First-principles data

When substitutional W on the Ti site at the C49-TiSi₂(010)/Si₀.₅Ge₀.₅(001) interface (incorporated dose: 0.81x10^14 at/cm2) is calculated with r²SCAN (remark: an idealized interface; this method failed its lab check), the interface segregation energy relative to bulk C49-TiSi₂ is -0.87 eV and the change in n-type Schottky barrier height (doped − undoped) is -0.03 eV.
We ran r²SCAN on a substitutional Se impurity (As or P site) at the In₀.₅Al₀.₅As/InP(001) interface (incorporated dose: 0.72x10^14 at/cm2) and found that its impurity segregation energy (interface minus bulk InP) is 0.01 eV and its impurity segregation energy (interface minus bulk In₀.₅Al₀.₅As) is -0.12 eV.
When the chlorine interstitial defect at the interface formed by GaAs on the (110) face of germanium (incorporated dose: 1.46x10^14 at/cm2) is calculated with HSE, the E_seg (from bulk Ge) is -0.39 eV.
When a substitutional Mn impurity (Al or In site) at the In₀.₅Al₀.₅As/InP(001) interface (incorporated dose: 1.43x10^14 at/cm2) is calculated with r²SCAN, the impurity segregation energy (interface minus bulk InP) is -0.03 eV, the impurity segregation energy (interface minus bulk In₀.₅Al₀.₅As) is -0.01 eV and the impurity transfer energy from bulk InP to bulk In₀.₅Al₀.₅As is -0.02 eV.
When sulfur replacing silicon at the interface between NiSi(101) and Si(111) (incorporated dose: 1.95x10^14 at/cm2) is calculated with r²SCAN (remark: an idealized interface; this method failed its lab check), the E_seg (from bulk Si) is -3.07 eV, the impurity segregation energy (interface minus bulk NiSi) is -2.50 eV, the partitioning energy (bulk NiSi minus bulk Si) is -0.58 eV and the change in n-type Schottky barrier height (doped − undoped) is -0.15 eV.
When C_Ge or C_Si at the Ge/Si₀.₂₅Ge₀.₇₅(001) heterointerface (incorporated dose: 0.79x10^14 at/cm2) is calculated with r²SCAN (remark: the alloy is an ordered stand-in), the impurity segregation energy (interface minus bulk Si₀.₂₅Ge₀.₇₅) is -0.03 eV, the E_seg (from bulk Ge) is -0.12 eV and the band offset shift (Ge − Si₀.₂₅Ge₀.₇₅) is 0.00 eV.
When sodium in an interstitial site at the Si(001)/SiO₂ interface, graded-interface model (incorporated dose: 0.42x10^14 at/cm2) is calculated with r²SCAN (remark: an idealized interface; this method failed its lab check), the E_seg (from bulk Si) is -2.94 eV.
When an platinum atom replacing aluminum at the interface between Al(001) and the Si(001) substrate (incorporated dose: 1.69x10^14 at/cm2) is calculated with HSE (remark: the contact is strongly strained; an idealized interface; the same calculation in r2SCAN failed its lab check), the E_seg (from bulk Al) is -0.39 eV.